Calculated properties

With r2SCAN+rVV10, we obtain for scandium hafnium ruthenium silicide (ScHf2Ru3Si3) in Amm2, No. 38 a unit cell volume (18 atoms) of 276.5 Å³ and a volume per atom of 15.36 Å³.
With r2SCAN+rVV10, we obtain for yttrium silver telluride (YAg5Te4) in Immm, No. 71 a conventional cell volume (Z = 2) of 546.8 Å³ and a volume per atom of 27.34 Å³.
With r²SCAN, we obtain for ClF6K3 in P2_1/c, No. 14 a unit-cell volume (20 atoms) of 371.8 Å³ and a volume per atom of 18.59 Å³.
Calculations on tungsten molybdenum nitride (WMoN2) in Pmma, No. 51 with r²SCAN yield a unit cell volume (8 atoms) of 80.51 Å³.
Calculations on Au3Ag3Sn2 intermetallic in P-6m2, No. 187 with GGA-PBEsol yield a volume of the conventional unit cell (8 atoms) of 147.3 Å³.
Calculations on NbRuAs in F-43m with r²SCAN yield a volume of the conventional unit cell of 209.0 Å³ and a number of formula units Z of 4.
With GGA-PBEsol, we obtain for gold antimonide (AuSb) in P2_1/m, No. 11 a unit cell volume of 87.39 Å³ and a number of atoms in the cell of 4.
Calculations on NiZn3 intermetallic in I4/mmm, No. 139 with rMS-RPBEl yield a cell volume V (Z = 2) of 101.8 Å³.